Calculated properties

Al4InGaP4As2 (Cm); PBEsol; unit-cell volume (Z = 2) 527.4 Å³
CuNiSn4 (P4/mmm); HISS; volume of the unit cell 125.0 Å³; number of formula units Z 1
ZrRhGa (Pnma); vdW-DF-cx; conventional cell volume 200.1 Å³; number of formula units Z 4
NiAs-type NiTe (P63/mmc); PBEsol; volume of the conventional unit cell (4 atoms) 70.72 Å³; volume per atom 17.68 Å³
Zn3Al3Si2TaO14 (P321); MACE-MPA-0 (machine-learned potential); conventional cell volume (23 atoms) 254.7 Å³
LiSr3Cd (Cmcm); r²SCAN+rVV10; volume of the conventional unit cell (20 atoms) 765.8 Å³
Pa2Ru3Ga (P63/mmc); r²SCAN; unit cell volume 211.1 Å³; number of atoms in the cell 12
RhTa13O34 (P-1); r²SCAN+rVV10; cell volume 562.1 Å³; number of atoms in the cell 48
RbAg2SbS4 (P3221); r²SCAN+rVV10; volume of the unit cell (24 atoms) 630.0 Å³
Cs2UO4 (I4/mmm); PBE; cell volume V 301.3 Å³; number of atoms in the cell 14
CdIn3AsTe4 (P1); r²SCAN; unit cell volume 310.3 Å³; number of formula units Z 1; volume per atom 34.48 Å³
Ti4SiC2S (P-6m2); BEEF-vdW; unit-cell volume (8 atoms) 102.1 Å³
pyrite-type rhodium(IV) oxide; r²SCAN+D3(BJ)-ATM; unit cell volume 112.6 Å³; number of atoms in the cell 12
Si2Sb2TeSe5 (P1); r²SCAN+D3(BJ); volume of the conventional unit cell 274.4 Å³; number of atoms in the cell 10
clinopyroxene magnesium metagermanate; PBE; unit-cell volume 453.5 Å³; number of formula units Z 8
YCu4P2 (P42/mnm); r²SCAN; conventional cell volume (14 atoms) 196.4 Å³
Cu4Hf7S16 (R-3m); r²SCAN; cell volume (hexagonal axes, 81 atoms) 1667 Å³
MgLa6Al (P4/mmm); r²SCAN; unit-cell volume (8 atoms) 259.1 Å³
CdHgTe2 (P4/mmm); r²SCAN; unit cell volume 113.0 Å³; number of formula units Z 1; volume per atom 28.25 Å³
Sr2BiSb2 (I4/mmm); r²SCAN; unit cell volume 347.8 Å³; number of atoms in the cell 10
W4S6TeSe (Pm); GFN1-xTB (tight binding) (remark: doubtful: it relaxed to a cell whose proportions differ from the given one's by over 8%); unit cell volume 208.8 Å³; number of formula units Z 1
hexagonal lanthanum tribromide; r²SCANh; unit cell volume 254.2 Å³; number of formula units Z 2
Pb2STe (R-3m); SCAN; cell volume V (hexagonal axes, 12 atoms) 360.8 Å³
CrTiSe4 (P2/m); r²SCAN+rVV10; unit-cell volume (6 atoms) 126.7 Å³; volume per atom 21.11 Å³